crystal; space group; functional; result
Ga4P3As; Pmm2; DFT-LDA; "cell volume V 161.8 Å³; number of formula units Z 1"
Pb3Hg3S2Se4; P4mm; r²SCAN; cell volume V (12 atoms) 310.6 Å³
Y6In2ON; Fm-3m; r²SCAN; cell volume V (40 atoms) 878.8 Å³
PbZnS2; P-4m2; r²SCAN; "cell volume V 105.7 Å³; number of formula units Z 1"
MgCl2; Fm-3m; r²SCAN; cell volume V (12 atoms) 252.2 Å³
Ga2BAs2Sb; Imm2; DFT-LDA; cell volume V (12 atoms) 249.1 Å³
Na2In2GeSe6; Cc; GGA-PBEsol; "cell volume V (44 atoms) 1256 Å³; volume per atom 28.55 Å³"
Ta2Co3Si; P6_3/mmc; rMS-RPBEl; cell volume V (12 atoms) 149.9 Å³
Y4SiAsTe2; P2/m; r²SCAN+rVV10; cell volume V (Z = 1) 215.4 Å³
Sr2CrPd3As4; P-4m2; r²SCAN; "cell volume V 201.3 Å³; number of atoms in the cell 10"
LiIrS2; R-3m; r²SCAN; "cell volume V (hexagonal axes) 193.3 Å³; number of formula units Z 3"
SrPtZn2Ga; Imm2; HSE; cell volume V (10 atoms) 206.9 Å³